Simulation summary

Crystal, Space group, Case, Theory, Average lattice thermal conductivity at 300 K (r2SCAN) [W m-1 K-1], "κ_lat along the lowest-conductivity axis (T = 300 K, BTE, r²SCAN) [W m-1 K-1]", "κ_ph anisotropy ratio (max/min, 300 K, r2SCAN-BTE)", r2SCAN Boltzmann-equation mean phonon linewidth relative to frequency at 300 K [%], r2SCAN BTE coherent share of κ_lat at 300 K [%]
Cs4Zn2PbSn, Pmmn, temperature: 300, Boltzmann equation in r2SCAN, 0.40, 0.34, 1.34, 5.30, 21.00